Calculated properties

| Formula | Space group | Theory | Remark | Result |
|---|---|---|---|---|
| Sn3SiGe | Imm2 | PET-OMAD-S (machine-learned potential) | - | cell volume V 573.1 Å³; number of formula units Z 4; volume per atom 28.65 Å³ |
| trigonal FeCoSi | P3̄m1, no. 164 | r2SCAN+rVV10 | - | unit cell volume 63.66 Å³; number of atoms in the cell 6 |
| HgZn5S4Se2 | Cm | Stillinger-Weber (force field) | - | unit cell volume 522.0 Å³; number of formula units Z 2 |
| hexagonal BiPd | P6₃/mmc, no. 194 | rSCAN | - | volume of the conventional unit cell (Z = 2) 90.79 Å³; volume per atom 22.70 Å³ |
| monoclinic InAlSb₂ | P2/m, no. 10 | r²SCAN | - | cell volume 106.0 Å³; number of formula units Z 1 |
| tetragonal NaLiAl₂Se₄ | I4̄, no. 82 | PET-OMAD-S+D3(BJ) (machine-learned potential) | doubtful: it relaxed to a cell whose proportions differ from the given one's by over 8% | volume of the unit cell (16 atoms) 371.6 Å³ |
| BiFeInTe4 | P-1 | r2SCAN+rVV10 | - | unit-cell volume 1378 Å³; number of formula units Z 6; volume per atom 32.81 Å³ |
| triclinic NiVO₃ | P1̄, no. 2 | r2SCAN+U | - | cell volume V 98.20 Å³; number of formula units Z 2 |
| hexagonal CaMg₂ | P6₃/mmc, no. 194 | SevenNet-0 (machine-learned potential) | - | cell volume V 340.7 Å³; number of atoms in the cell 12 |
| zinc-blende SiGe | F-43m | LAK | - | unit-cell volume 177.2 Å³; number of formula units Z 4 |
| hexagonal Y₃Ir₂AgIn₃ | P6̄2m, no. 189 | PET-OMat-S (machine-learned potential) | - | unit cell volume 199.0 Å³; number of formula units Z 1 |
| rhombohedral BaSrNF | R3m, no. 160 | PET-MAD-S 1.6 (machine-learned potential) | - | unit cell volume (hexagonal axes, Z = 3) 249.3 Å³ |